DFT results

When neutral V$_{Zr}$ in Zr$_2$ON$_2$ (P1) (Wyckoff position 1a at (0.0, 0.5, 0.49), Zr-rich limit) is calculated with DFT-r2SCAN, the formation enthalpy is 9.42 eV.

We ran r2SCAN+rVV10 on a neutral Ta vacancy in K3TiTa2O9 (P-3m1) (30-atom cell, from the pure elements) (remark: doubtful: the cell, or its vacuum, may be too small for this result) and found that its formation enthalpy is 19.32 eV.

When neutral V$_{Mg}$ (site 1 of 4) in Mg-In-Al compound Mg$_9$In$_2$Al (P4/mmm) (pure-element reservoirs, 48-atom supercell) is calculated with DFT-PBEsol, the formation enthalpy is 0.89 eV.

When neutral V$_{Al}$ in B2 RhAl (Pm-3m) (Al-rich conditions) is calculated with DFT-r2SCAN, the formation enthalpy is 2.15 eV.

When neutral Ca$_{i}$ in Ca-Ni-Cu compound CaNiCu$_4$ (P-6m2) (pure-element reservoirs, 36-atom supercell) is calculated with DFT-HSE06 (remark: doubtful: it includes the strain energy of another functional's geometry), the formation enthalpy is 3.38 eV.

We ran DFT-r2SCAN on neutral V$_{O}$ in larnite (Ca$_2$SiO$_4$) (4e (0.28, 0.51, 0.06), O-rich environment) and found that its formation enthalpy is 5.99 eV.

We ran PET-MAD-S 1.6 (machine-learned potential) on neutral Au$_{As}$ in Ca$_2$Au$_2$AsSb (P3m1) (pure-element reservoirs, 24-atom supercell) and found that its formation enthalpy is 0.86 eV.

When neutral V$_{As}$ (site 2 of 7) in In$_7$GaPAs$_7$ (P1) (pure-element reservoirs, 32-atom supercell) is calculated with r2SCAN+rVV10 (remark: doubtful: it includes the strain energy of another functional's geometry), the formation enthalpy is 2.87 eV.

When neutral V$_{P}$ (site 2 of 4) in In$_5$Ga$_3$P$_4$As$_4$ (R3m) (pure-element reservoirs, 48-atom supercell) is calculated with DFT-HSE06 (remark: doubtful: it includes the strain energy of another functional's geometry), the formation enthalpy is 3.24 eV.

We ran DFT-PBEsol on neutral v$_{Cr}$ (next to 4 Cr and 4 V) in V-Cr compound VCr$_5$ (Cmmm) (V-rich limit, 24-atom supercell) and found that its formation enthalpy is 3.04 eV.

When neutral V$_{Te}$ (site 1 of 2) in Hf$_3$SSe$_3$Te$_2$ (P3m1) (pure-element reservoirs, 36-atom supercell) is calculated with MS-PBEl (remark: doubtful: it includes the strain energy of another functional's geometry), the formation enthalpy is 2.87 eV.